Simulation summary

We ran r²SCAN on Sc4MgGa5 [P4/mmm] and found that its scandium 3d density of states at the Fermi energy per eV per scandium atom is 0.77, its gallium 4s density of states at the Fermi energy per eV per gallium atom is 0.066 and its gallium 4p density of states at the Fermi energy per eV per gallium atom is 0.25.

We ran r²SCAN on Ti6Pt5Zn [C2/m] and found that its titanium 3d density of states at the Fermi energy per eV per titanium atom is 0.91, its platinum 5d density of states at the Fermi energy per eV per platinum atom is 0.24 and its zinc 3d density of states at the Fermi energy per eV per zinc atom is 0.027.